Computed values

According to PBEsol, intermetallic Ir3In2Al (P4/mmm, No. 123) has a frequency of the lowest Γ-point optical mode (negative values denote imaginary frequencies) of 63.06 1/cm.

At the PBEsol level, intermetallic CoFe2Zn (P4mm, No. 99) shows a frequency of the lowest Γ-point optical mode (negative values denote imaginary frequencies) of 179.5 1/cm.

At the HSE06 level, SrMgZn2In2 (P-3m1) shows a frequency of the lowest Γ-point optical mode (negative values denote imaginary frequencies) of 33.36 1/cm.

According to HSE06, intermetallic CuAl (Pm-3m, No. 221) (+2.4% equibiaxial strain in (001), other strain components zero) has a frequency of the lowest Γ-point optical mode (negative values denote imaginary frequencies) of 215.8 1/cm.